Calculated properties

Within DFT-r2SCAN, CaLaCo4Si2 (space group P-6m2, no. 187) is found to have a total magnetic moment per atom of 0.00 μ_B/atom.

Ca2ZnGa (space group Amm2, no. 38) was studied in DFT-r2SCAN, where its average QTAIM charge of Ca equals 1.32 e, its average QTAIM charge of Zn equals -1.20 e and its average QTAIM charge of Ga equals -1.43 e.

Within DFT-r2SCAN, La4CoC3 (space group Pm-3m, no. 221) is found to have a shear modulus G of 27 GPa and a Young's modulus of 74 GPa.

Ni3CoS4 (space group P-43m) was studied in DFT-r2SCAN, where its total magnetic moment per atom equals 0.19 μ_B/atom.

silicon strontium oxynitride glass (Sr/(Si+Sr) = 0.3, N/(N+O) = 0.18) was studied in r²SCAN+rVV10 (remark: a learned potential made the glass; this method failed its lab check; its conductivities tend to be low), where its diffuson thermal conductivity (Allen-Feldman) at room temperature equals 0.717 W/m-K and its thermal diffusivity D at room temperature equals 0.378 mm²/s.

Within DFT-r2SCAN, BaCaAg2Au2 (space group P-3m1, no. 164) is found to have a ρλ along the worst axis of 43.0 ×10⁻¹⁶ Ω m².

Within r²SCAN + SOC, conduction electrons in Pb5Zr3Ti2O15 (space group Cmm2, no. 35) is found to have a thermopower at 900 K for a doping level of 1e+18 cm⁻³ of -697 uV/K, a thermopower at 900 K for a doping level of 1e+19 cm⁻³ of -499 uV/K, a thermopower at 900 K for a doping level of 1e+20 cm⁻³ of -302 uV/K and a thermopower at 900 K for a doping level of 1e+21 cm⁻³ of -112 uV/K.

Within DFT-HSE06, H(i) in distorted perovskite SrHfS3 is found to have a (−/+) level relative to the valence band maximum of 2.20 eV and a (−/+) level's depth below the conduction band minimum of 0.12 eV.